First-principles data

We ran HSE on B4PAs2Sb in Pmm2, No. 25 and found that its theoretical band gap is 1.33 eV. We ran HSE on Rb2PtBr4 in I4/mmm and found that its theoretical band gap is 3.04 eV.